Calculated properties

Task: estimate the r2SCAN+rVV10 result for K2Sc2ZrTe6 (C2/m).
Answer: formation energy -1.4 eV/atom

Q: What does r2SCAN give for Co-B-Hf glass (16 at.% B and 7 at.% Hf, balance Co) (remark: a learned potential made the glass)?
A: The density is 9.307 g/cm³, the mean coordination is 12.195, the mean bond length is 2.471 Å and the formation energy is -0.023 eV/atom.

Task: estimate the r2SCAN result for TmAl$_{3}$C$_{3}$ (P6$_{3}$/mmc, no. 194).
Answer: electron effective mass 0.32 m_e

Task: estimate the PBEsol result for Li3Mg2BiO6 (C2/m).
Answer: lowest optical phonon at the zone centre (negative if imaginary) 129.2 cm⁻¹

Task: estimate the r2SCAN result for Cs$_{2}$ZrSe$_{3}$ (Cmcm, no. 63).
Answer: volume 38 Å³/atom

Task: estimate the r2SCAN result for Ba$_{3}$Gd$_{2}$O$_{7}$ (I4/mmm, no. 139).
Answer: absorption of a small sphere in water (400 to 700 nm) 16 μm²/μm³ and absorption of a small sphere in water (700 to 1350 nm) 27 μm²/μm³

Q: What does rVV10 give for ordered ZrS$_{0.2}$Se$_{1.8}$ (P3m1, no. 156) (ε$_{biax}$ = -2% in the (0001) plane)?
A: The volume is 25 Å³/atom.

Task: estimate the r2SCAN result for Na$_{2}$CdPbO$_{4}$ (I$\bar{4}$2m, no. 121).
Answer: density 5.399 g/cm³, mean distance to the nearest neighbour 2.145 Å, lattice constant a 4.984 Å, lattice constant c 10.64 Å and mean distance from the Na site to its 4 nearest neighbours 2.280 Å